## HfCo₆Sn in P4/mmm
mBEEF results
remark: doubtful
conventional cell volume (Z = 1): 105.6 Å³

## Yb₂Mn₂O₇ pyrochlore
r²SCAN+U results
conventional cell volume (88 atoms): 948.6 Å³

## LiY6Mg22 in R3m
DFT-r2SCAN results
conventional cell volume (hexagonal axes): 2153 Å³
number of formula units Z: 3

## zinc blende ZnPo
r²SCAN+rVV10 results
conventional cell volume: 248.6 Å³
number of atoms in the cell: 8

## CsBiTe4 in P4/nbm
r²SCAN+rVV10 results
conventional cell volume: 460.1 Å³
number of atoms in the cell: 12
volume per atom: 38.34 Å³

## Ba₂Ru₂O₇ in Fd3̄m
DFT-r2SCAN results
conventional cell volume (88 atoms): 1233 Å³

## KPb₂Cl₅ (potassium lead chloride) in P2₁/c
BEEF-vdW results
conventional cell volume: 970.9 Å³
number of atoms in the cell: 32

## YNi₂In₄ in I4/mmm
DFT-r2SCAN results
conventional cell volume: 273.2 Å³
number of atoms in the cell: 14